[r2SCAN meta-GGA] orthorhombic CaYSn2 [Pmc21, No. 26]: V/N = 29 Å³ per atom